CeH3S3O12 (space group No. 173) was studied in r2SCAN+U, where its total spin moment equals 1.00 μB per formula unit. Within HSE, PdCeBa2O6 (space group No. 225) is found to have a net magnetisation of 0.00 μB per formula unit.